DFT results

When orthorhombic Ba3Au intermetallic [Pnma, orthorhombic] is calculated with DFT-r2SCAN, the magnetic moment per formula unit is 0.4 μB.

When orthorhombic Ta2Nb intermetallic [Fmmm, orthorhombic] is calculated with DFT-r2SCAN, the magnetic moment per formula unit is 0.00 μB.

When trigonal thallium nickel gallium fluoride TlNiGaF6 [P312, trigonal] is calculated with HISS (remark: another spin order may be lower), the magnetic moment per formula unit is 2.00 μB.

When RuWO6 [P21] is calculated with r²SCAN+rVV10, the magnetic moment per formula unit is 0.00 μB.

We ran r²SCAN+rVV10 on rhombohedral P2S6Sn [R3, rhombohedral] and found that its magnetic moment per formula unit is 0.00 μB.

We ran DFT-r2SCAN on KTaB2O6 [Pmn21] and found that its magnetic moment per formula unit is 0.00 μB.

We ran DFT-r2SCAN on tetragonal strontium manganese nitride SrMnN2 [P4/nmm, tetragonal] and found that its magnetic moment per formula unit is 0.00 μB.

When rhombohedral B2LaO6Sm [R-3, rhombohedral] is calculated with DFT-HSE06 (remark: 4f moments left out), the magnetic moment per formula unit is 0.00 μB.

We ran HSE06+D3 on trigonal ClGaTe [P3m1, trigonal] and found that its magnetic moment per formula unit is 0.00 μB.

We ran r²SCAN+rVV10 on monoclinic sodium thallium neptunium chloride NaTlNpCl5 [C2/c, monoclinic] and found that its magnetic moment per formula unit is 4.0 μB.

When trigonal germanium(IV) selenide [P-3m1, trigonal] is calculated with r²SCAN+D4, the magnetic moment per formula unit is 0.00 μB.

We ran r²SCAN+rVV10 on tetragonal titanium indium antimonide Ti5In2Sb [I4/mmm, tetragonal] and found that its magnetic moment per formula unit is 0.00 μB.